Simulation summary

HgMgS (Hg fraction 0.0625)/MgS heterostructure (substrate: GaAs(001))
functional: HSE06+SOC
barrier height for electrons going from Hg0.0625Mg0.9375S to MgS: 0.465 eV
barrier height for holes going from Hg0.0625Mg0.9375S to MgS: 0.260 eV
calculated bandgap of Hg0.0625Mg0.9375S: 3.81 eV
calculated bandgap of MgS: 4.53 eV